r2SCAN+U run on nickel stannate (space group R-3), at 600 K finished: lattice thermal conductivity (a) = 6.2 W/(m K), lattice thermal conductivity (b) = 6.2 W/(m K), lattice thermal conductivity (c) = 6.5 W/(m K)